Q: What does PET-OMAD-S (machine-learned potential) give for Zr3TaC2N2 (R-3m)?
A: The unit cell volume (hexagonal axes, 24 atoms) is 282.7 Å³.

Task: estimate the rVV10 result for Ge2InSbTe5 (P3m1).
Answer: unit cell volume (Z = 1) 283.6 Å³ and volume per atom 31.51 Å³

Q: What does PBEsol give for Zn2Hg2SeTe3 (P3m1, no. 156)?
A: The unit cell volume (8 atoms) is 238.1 Å³.

Task: estimate the PBEsol result for La2InN (P6_3/mmc, no. 194).
Answer: unit cell volume (8 atoms) 196.2 Å³